First-principles data

r²SCAN predicts that the (010) Ce$_2$Co$_3$Ga$_5$ surface (Ibam) has a γ$_{surf}$ of 1.3 J m-2.

SOGGA predicts that the (100) TiCo$_2$Al$_2$ surface (I4mm) (film thickness 11.2 Å) (remark: doubtful: it includes the strain energy of another functional's geometry) has a γ$_{surf}$ of 3.0 J m-2.

r²SCAN predicts that the (110) Cd$_2$PCl surface (I-42d) has a γ$_{surf}$ of 0.3 J m-2.

r²SCAN gives the (100) L21 Au$_2$HfIn surface (outermost layer a half layer of Au, subsurface HfIn) a γ$_{surf}$ of 1.2 J m-2.

GGA-PBEsol gives the (111) TaNiB$_2$ surface (Cmcm) (spin polarization neglected) a γ$_{surf}$ of 3.1 J m-2.

r²SCAN+rVV10 predicts that the (100) surface of Sr2CaSbN (P4/mmm) (ending in half a plane of SrCaN over SrSb) has a γ$_{surf}$ of 1.1 J m-2.

r²SCAN+rVV10 predicts that the (011) surface of Sn2P2Se6 (P21/c) (ending in Se over Sn) has a γ$_{surf}$ of 0.2 J m-2.

r²SCAN+rVV10 gives the (041) CaBi$_2$ surface (Cmcm) a γ$_{surf}$ of 0.6 J m-2.